{"formula": "CdI2-type GeI2", "case": "carriers: electrons", "xc": "a thermal average over PBEsol's bands (fitted to HSE06's, with spin-orbit coupling)", "conduction-band conductivity mass m*σ based on HSE06 band energies [m_e]": 0.319}
{"formula": "BaPdS2", "sg": "Cmcm, #63", "case": "carriers: electrons", "xc": "a thermal average over PBEsol's bands (fitted to HSE06's)", "conduction-band conductivity mass m*σ based on HSE06 band energies [m_e]": 0.545}
{"formula": "B3 BeTe", "case": "carriers: electrons", "xc": "a thermal average over PBEsol's bands (fitted to HSE06's)", "conduction-band conductivity mass m*σ based on HSE06 band energies [m_e]": 0.371}